Task: estimate the PBEsol result for PdAs2 (space group C2/c, no. 15).
Answer: unit cell volume (Z = 4) 232.7 Å³ and volume per atom 19.39 Å³

Q: What does r2SCAN give for Sn4SiCGe4 (space group P1, no. 1)?
A: The unit cell volume (10 atoms) is 239.2 Å³ and the volume per atom is 23.92 Å³.